Simulation summary

YClBr2 (C2/m) was studied in r2SCAN+D3(BJ), where its volume of the conventional unit cell (16 atoms) equals 540.7 Å³ and its volume per atom equals 33.80 Å³.
cubic Si3C5 (#215) was studied in MEAM (force field), where its volume of the conventional unit cell equals 68.03 Å³ and its number of formula units Z equals 1.
Within r2SCAN+rVV10, orthorhombic GdAuSnTe3 (#63) is found to have a volume of the conventional unit cell (24 atoms) of 695.8 Å³ and a volume per atom of 28.99 Å³.
Within DFT-r2SCAN, cubic LiYRuH6 (#216) is found to have a volume of the conventional unit cell (36 atoms) of 320.4 Å³.
Within PET-OMat-S (machine-learned potential), rhombohedral V3MoO6 (#146) is found to have a volume of the conventional unit cell (hexagonal axes) of 335.6 Å³, a number of formula units Z of 3 and a volume per atom of 11.19 Å³.
wurtzite-stannite Cu2ZnSnS4 was studied in PET-OMat-S (machine-learned potential), where its volume of the conventional unit cell equals 325.6 Å³ and its number of atoms in the cell equals 16.
Within r2SCAN+rVV10, orthorhombic Ca2SnTe3 (#71) is found to have a volume of the conventional unit cell (Z = 2) of 386.3 Å³.
Within DFT-PBEsol, tetragonal LaSb (#123) is found to have a volume of the conventional unit cell (2 atoms) of 57.90 Å³.
rhombohedral MgB2TiO6 (#148) was studied in DFT-PBEsol, where its volume of the conventional unit cell (hexagonal axes, 30 atoms) equals 272.6 Å³ and its volume per atom equals 9.085 Å³.
hexagonal SrNi2Cu3 (#191) was studied in MS0, where its volume of the conventional unit cell equals 88.28 Å³ and its number of formula units Z equals 1.
Within DFT (LDA), Ta2MoN3 (P-6m2) is found to have a volume of the conventional unit cell (Z = 1) of 61.03 Å³ and a volume per atom of 10.17 Å³.
monoclinic Ba3Zn2Sn4 (#12) was studied in DFT-r2SCAN, where its volume of the conventional unit cell equals 591.7 Å³ and its number of atoms in the cell equals 18.
Within DFT (LDA), Ga2Al2As3Sb (Cmm2) is found to have a volume of the conventional unit cell of 379.4 Å³, a number of atoms in the cell of 16 and a volume per atom of 23.71 Å³.
Within DFT-r2SCAN, Ba12BiV7O30(O2) (Cm) is found to have a volume of the conventional unit cell of 1678 Å³ and a number of atoms in the cell of 104.
monoclinic Cu2CdSnSe3S (#8) was studied in MACE-MPA-0 (machine-learned potential), where its volume of the conventional unit cell (Z = 2) equals 390.5 Å³ and its volume per atom equals 24.40 Å³.
Within DFT-r2SCAN, tetragonal NbNi4Pd2Zn (#115) is found to have a volume of the conventional unit cell of 101.5 Å³, a number of atoms in the cell of 8 and a volume per atom of 12.69 Å³.
triclinic ordered Sn0.5Si0.5Se2 (#2) was studied in HSE06+D3(BJ), where its volume of the conventional unit cell equals 134.4 Å³, its number of atoms in the cell equals 6 and its volume per atom equals 22.40 Å³.
trigonal ZrTi2Pt9 (#164) was studied in DFT-r2SCAN, where its volume of the conventional unit cell (12 atoms) equals 186.3 Å³.
Within r2SCAN+rVV10, AuCu3-type ScIn3 (Pm-3m) is found to have a volume of the conventional unit cell of 89.12 Å³ and a number of atoms in the cell of 4.
Within SevenNet-l3i5 (machine-learned potential), tetragonal PdIn8 (#139) (remark: doubtful: it relaxed to a cell whose proportions differ from the given one's by over 8%) is found to have a volume of the conventional unit cell (18 atoms) of 473.6 Å³.
Within r2SCAN+U, triclinic FrNp2O6 (#2) is found to have a volume of the conventional unit cell (18 atoms) of 353.7 Å³.
Within WC, MnP-type NiGe is found to have a volume of the conventional unit cell (8 atoms) of 106.7 Å³.
tetragonal Rh5Pt2 (#139) was studied in SevenNet-0 (machine-learned potential), where its volume of the conventional unit cell equals 204.7 Å³ and its number of atoms in the cell equals 14.
Within PET-MAD-S 1.6 (machine-learned potential), tetragonal ZrTiSe4 (#115) is found to have a volume of the conventional unit cell of 139.5 Å³, a number of formula units Z of 1 and a volume per atom of 23.25 Å³.
orthorhombic Ba2IrAuCd4 (#38) was studied in SevenNet-l3i5 (machine-learned potential), where its volume of the conventional unit cell equals 452.0 Å³, its number of atoms in the cell equals 16 and its volume per atom equals 28.25 Å³.
Within DFT-r2SCAN, rhombohedral SrV4S8 (#160) is found to have a volume of the conventional unit cell (hexagonal axes, 39 atoms) of 779.6 Å³.
Within DFT-HSE06, orthorhombic Zn3Se2Te (#44) is found to have a volume of the conventional unit cell (12 atoms) of 300.1 Å³.
cubic Sr2NbAuO6 (#225) was studied in MACE-MPA-0 (machine-learned potential), where its volume of the conventional unit cell equals 564.8 Å³, its number of formula units Z equals 4 and its volume per atom equals 14.12 Å³.
orthorhombic PdB (#62) was studied in DFT-HSE06, where its volume of the conventional unit cell (Z = 4) equals 83.23 Å³.
Within TM, orthorhombic RhCu3 (#65) is found to have a volume of the conventional unit cell of 96.46 Å³ and a number of formula units Z of 2.
TiPtPd (P4/nmm) was studied in DFT-PBEsol, where its volume of the conventional unit cell equals 90.75 Å³ and its number of atoms in the cell equals 6.
Within DFT-r2SCAN, MoRuSi (Pnma) is found to have a volume of the conventional unit cell (12 atoms) of 167.3 Å³.